Simulation summary

wurtzite aluminium arsenide by PBEsol → unit cell volume (4 atoms) 94.07 Å³
ScZr4Mg (Cmmm, orthorhombic) by r2SCAN → unit cell volume 280.7 Å³, number of atoms in the cell 12